First-principles data

triclinic AlAsSSe3 (P1, no. 1) by hybrid DFT (HSE06) => unit-cell volume 165.6 Å³, number of atoms in the cell 6